When aluminum monosulfide in P6₃/mmc, no. 194 is calculated with PET-OMat-S+D3(BJ) (machine-learned potential), the atomic volume is 21.2 Å3/atom. We ran PBEsol on Co₂Pt in P3̄m1, no. 164 (biaxially strained by +1% in the (0001) plane) and found that its density of states within about 0.2 eV of the Fermi energy is 0.875 states/eV per atom, its ⟨v_F⟩ is 3.935 10⁵ m/s, its spin polarisation in the vicinity of the Fermi level is -60.09 %, its highest spin moment of any atom is 1.772 Bohr magnetons, its m_L (most magnetic element) is 0.090 Bohr magnetons and its strain energy E_s is 3.926 meV/atom. When ordered In₀.₆Ga₀.₄P₀.₂As₀.₈ in Imm2, no. 44 is calculated with LDA, the atomic volume is 24.8 Å3/atom. We ran HSE06 on RbNa₂Bi in Pmmn, no. 59 and found that its computed direct gap E_g^dir is 0.30 eV, its computed electronic band gap E_g with SOC included is 0.05 eV and its computed direct band gap with SOC is 0.12 eV.